Sr<sub>5</sub>SnNb<sub>36</sub>O<sub>96</sub> [C2] was studied in DFT (r2SCAN), where its volume of the unit cell equals 3582 Å³, its number of atoms in the cell equals 276 and its volume per atom equals 12.98 Å³.
Within DFT (r2SCAN), Ga<sub>6</sub>PAs<sub>5</sub> [P3m1] is found to have a volume of the unit cell (Z = 1) of 267.8 Å³.